ZnTiO₃ (101̄4) covered by tetragonal HfO₂ (100)
functional: r²SCAN+rVV10
work of separation (WoS): 2.07 J/m²
shortest distance across the interface: 1.88 angstrom
interface dipole barrier: -1.17 eV

Bi₄Ge₃O₁₂ (110) covered by Ti₅Si₃ (101̄0)
functional: r²SCAN+rVV10
remark: this method failed a lab check: work of separation
work of separation (WoS): 3.44 J/m²

interface between Ru (0001) and In₂O₃ (0001) (corundum structure)
functional: r²SCAN+rVV10
remark: this method failed a lab check: a work of adhesion's change between two substrates
interfacial cleavage energy: 1.43 J/m²
work of adhesion W_ad (at most 2γ_metal): 1.43 J/m²
θ_c: 124 °

Bi₂SiO₅ (110) covered by CdP₂ (100), coincidence cell 2
functional: r²SCAN+rVV10
work of separation (WoS): 0.877 J/m²
shortest distance across the interface: 2.16 angstrom
interface dipole barrier: 0.620 eV

Ar (111) covered by Mo (110), coincidence cell 2
functional: r²SCAN+rVV10
remark: this method failed a lab check: work of separation
work of separation (WoS): 0.177 J/m²

GaGeTe (0001) covered by ZrPtGe (101)
functional: r²SCAN+rVV10
remark: this method failed a lab check: work of separation
work of separation (WoS): 0.75 J/m²

Pm-3m KZnF3(100) on I-42m Cu2CdSnS4(001)
functional: r²SCAN+rVV10
work of separation (WoS): 0.546 J/m²
shortest distance across the interface: 2.22 angstrom
interface dipole barrier: 0.239 eV

Lu₂O₃ (100) covered by Mo (100)
functional: r²SCAN+rVV10
remark: this method failed a lab check: work of separation
work of separation (WoS): 2.16 J/m²

Fm-3m SrF2(111) on I4/mmm KAgO(110)
functional: r²SCAN+rVV10
work of separation (WoS): 0.318 J/m²
shortest distance across the interface: 2.55 angstrom
interface dipole barrier: 0.776 eV

KMgF₃ (100) covered by orthorhombic SrZrO₃ (010)
functional: r²SCAN+rVV10
work of separation (WoS): 2.06 J/m²
shortest distance across the interface: 1.98 angstrom
interface dipole barrier: -0.884 eV

Pnma Sb2S3(100) on I-42d CuInS2(110)
functional: r²SCAN+rVV10
work of separation (WoS): 0.357 J/m²
shortest distance across the interface: 2.89 angstrom
interface dipole barrier: -0.636 eV

NiAs (101̄1) covered by TaB₂ (101̄1), coincidence cell 4
functional: r²SCAN+rVV10
work of separation (WoS): 2.50 J/m²
shortest distance across the interface: 1.96 angstrom
contact potential difference: -0.393 eV

TiSi (001) covered by TiSi₂ (010) [Fddd]
functional: r²SCAN+rVV10
work of separation (WoS): 2.46 J/m²
shortest distance across the interface: 2.26 angstrom
contact potential difference: 0.51 eV

Fe (100) covered by PrHg (100)
functional: r²SCAN+rVV10
work of separation (WoS): 2.41 J/m²
shortest distance across the interface: 2.67 angstrom
contact potential difference: -0.685 eV

HfS₂ (0001) covered by InGaSb₂ (112) [zincblende (110)]
functional: r²SCAN+rVV10
work of separation (WoS): 0.208 J/m²
shortest distance across the interface: 3.47 angstrom
interface dipole barrier: -0.461 eV

ZnGeAs₂ (101) covered by CuAlSe₂ (101), coincidence cell 2
functional: r²SCAN+rVV10
interfacial separation energy per unit area: 0.77 J/m²
minimum film–substrate interatomic distance: 2.41 angstrom
interface dipole potential step: -0.12 eV

F-43m LuNiSb(100) on Cmce Ba2PdF6(100)
functional: r²SCAN+rVV10
work of separation (WoS): 1.70 J/m²
shortest distance across the interface: 2.10 angstrom
interface dipole barrier: -0.98 eV

Ta₂C (0001) covered by HfB₂ (0001)
functional: r²SCAN+rVV10
work of separation (WoS): 8.23 J/m²
shortest distance across the interface: 2.44 angstrom
contact potential difference: 1.22 eV

I41/amd Sn(100) on Pm-3m PrMg(110), fit 2
functional: r²SCAN+rVV10
work of separation (WoS): 1.94 J/m²
shortest distance across the interface: 2.82 angstrom
contact potential difference: 0.636 eV

SrAl₄O₇ (001) covered by Al (110)
functional: r²SCAN+rVV10
remark: this method failed a lab check: work of separation
work of separation (WoS): 1.12 J/m²

I4/m Ti5Se4(100) on P42/mnm MgTa2O6(101)
functional: r²SCAN+rVV10
remark: this method failed a lab check: work of separation
work of separation (WoS): 0.77 J/m²

SnO (001) covered by TiC (100)
functional: r²SCAN+rVV10
remark: this method failed a lab check: work of separation
work of separation (WoS): 0.44 J/m²

cubic ZnS (110) covered by Co₂FeAl (110)
functional: r²SCAN+rVV10
remark: this method failed a lab check: work of separation
work of separation (WoS): 1.35 J/m²

Fm-3m ScSb(100) on Fm-3m NaCl(100)
functional: r²SCAN+rVV10
remark: this method failed a lab check: work of separation
work of separation (WoS): 0.24 J/m²

Ba₂TiSi₂O₈ (100) covered by KLaS₂ (101̄1)
functional: r²SCAN+rVV10
work of separation (WoS): 0.64 J/m²
shortest distance across the interface: 2.43 angstrom
interface dipole barrier: 0.17 eV

ferroelectric orthorhombic HfO₂ (210) covered by Ag (111)
functional: r²SCAN+rVV10
remark: this method failed a lab check: work of separation
work of separation (WoS): 0.891 J/m²

interface between Pd (001) and SiC (112̄0) (4H structure)
functional: r²SCAN+rVV10
remark: this method failed its lab check
interfacial cleavage energy: 3.59 J/m²
work of adhesion W_ad (at most 2γ_metal): 3.59 J/m²
θ_c: 45 °

MgAu (110) covered by Al (110)
functional: r²SCAN+rVV10
work of separation (WoS): 1.84 J/m²
shortest distance across the interface: 2.58 angstrom
contact potential difference: 0.0501 eV

InN (0001)A covered by WTe₂ (001)
functional: r²SCAN+rVV10
remark: this method failed a lab check: work of separation
work of separation (WoS): 1.19 J/m²

KMgH₃ (100) covered by WSe₂ (0001)
functional: r²SCAN+rVV10
work of separation (WoS): 0.21 J/m²
shortest distance across the interface: 3.24 angstrom
interface dipole barrier: 0.56 eV

Ba₂ZrS₄ (001) covered by MgS (100), coincidence cell 2
functional: r²SCAN+rVV10
work of separation (WoS): 0.566 J/m²
shortest distance across the interface: 2.54 angstrom
interface dipole barrier: 1.29 eV

TcP₃ (100) covered by ZnO (101̄0)
functional: r²SCAN+rVV10
work of separation (WoS): 1.54 J/m²
shortest distance across the interface: 1.68 angstrom
interface dipole barrier: -0.327 eV